Calculated properties

crystal; space group; case; functional; remark; result
Ba2AlSbSe5; Cmc2_1; -; r2SCAN+rVV10; -; ΔHf -1.48 eV per atom
C8H14Cl2N2O2Pd; P-1; -; r2SCAN+rVV10; -; "me* at 19° from b 8.1 m_e; electron effective mass at 20° from [11−1] 39 m_e"
Ti2AlC; R-3m; -; r2SCAN+rVV10; -; density of states N(E) averaged over approximately EF ± 0.4 eV 0.387 states/eV per atom
TlSbP2S6; P21; P vacancy, site 2a at 0.19 0.29 0.33, in the growth that favours it most; r2SCAN+rVV10 with HSE06 band edges; "further charges may be stable; From another starting structure this defect rearranged the whole cell, so a lower form exists, its energies are upper limits, and its levels may be wrong"; "defect formation energy at the valence band maximum (q = +1) 0.16 eV; defect formation energy at the valence band maximum (q = -1) 2.31 eV; defect formation energy at the valence band maximum (q = -3) 5.37 eV"
ordered Hf0.75Ti0.25Te2; R-3m; -; r2SCAN+rVV10; -; ΔHf -0.92 eV per atom
CuScTe2; P-42_1m; -; r2SCAN+rVV10; -; ΔHf -0.87 eV per atom
Li3Tl3CrBr8; C2/m; -; r2SCAN+U+rVV10; -; cell volume per atom 28.0 Å^3/atom
NbFeRu2; P4/mmm; -; r²SCAN; metallic, and in good metals electrons carry most of the heat; "Pugh's ratio B/G 2.22; speed of sound (longitudinal) 6.11 km s⁻¹; shear wave velocity 3.24 km s⁻¹; average sound velocity 3.62 km s⁻¹; Debye temperature TD 442 K; minimum lattice thermal conductivity κ_min 1.2 W/m-K"
In3Se; R-3m; -; r2SCAN+rVV10; metallic, and in good metals electrons carry most of the heat; "electronic part of the thermal conductivity (WF law, r2SCAN, 300 K) 25 W/m-K; Pugh's ratio B/G 2.14; speed of sound (longitudinal) 3.21 km s⁻¹; shear wave velocity 1.72 km s⁻¹; average sound velocity 1.92 km s⁻¹; Debye temperature TD 193 K; minimum lattice thermal conductivity κ_min 0.42 W/m-K"
Mg3NiO4; Cmmm; -; r2SCAN+U; -; "root mean square displacement (RMSD) of Mg along the crystallographic a axis at 298 K 0.063 angstrom; Mg rms displacement from equilibrium along b, ⟨u_b²⟩^(1/2), at 298 K 0.063 angstrom; rms displacement of Mg along c at 298 K 0.062 angstrom; root mean square displacement (RMSD) of Ni along the crystallographic a axis at 298 K 0.058 angstrom; Ni rms displacement from equilibrium along b, ⟨u_b²⟩^(1/2), at 298 K 0.058 angstrom; rms displacement of Ni along c at 298 K 0.058 angstrom"
Os; P63/mmc; (10-10) surface, ending in Os over Os; r²SCAN; -; mean in-plane tensile surface stress 3.7 N/m
LaMnNi2; R-3m; -; r²SCAN; -; largest magnetic moment from the spin density integrated over an atomic sphere 3.62 μ_B
Ba2CuAu; Pmc2_1; -; r²SCAN; -; bandgap calculated with spin–orbit coupling (SOC) 0.00 eV
AcLaTl2S4; P2/m; -; HSE06; -; cell volume per atom 30.5 Å^3/atom
CdZn4STe4; I-4; -; PBEsol; -; wavenumber of the lowest-lying optical phonon at the Brillouin zone centre (negative if imaginary) 55.67 cm^-1
cubic indium sesquioxide; -; defect pair of a C dopant on an O site and a Ti dopant on an In site; r²SCAN; "the host may rearrange around C_O–Ti_In(+5); C_O–Ti_In(+5) may not be converged"; metastable (5+/4+) transition level above the valence band 1.15 eV